DFT results

a-Hf$_{0.89}$La$_{0.11}$O$_{1.8}$N$_{0.09}$ by r2SCAN (remark: a learned potential made the glass) => dielectric constant κ (static) 21.278
ordered Sr$_{2}$CuW$_{0.8}$Mo$_{0.2}$O$_{6}$ [I4/m, tetragonal] by r2SCAN+U => mean Sr Bader volume 15.8 Å^3, mean Cu Bader volume 8.8 Å^3, mean W Bader volume 8.3 Å^3, mean Mo Bader volume 8.2 Å^3, mean O Bader volume 12.6 Å^3
BiMnSbO$_{6}$ [P$\bar{3}$1c, trigonal] by r2SCAN+U => electron effective mass 1.40 m0
HfIr3Ga2 [P4/mmm] by r2SCAN => volume-normalized absorption cross section of a small nanosphere in water (400–700 nm) 13 μm²/μm³, volume-normalized absorption cross section of a small nanosphere in water (700–1350 nm) 8.4 μm²/μm³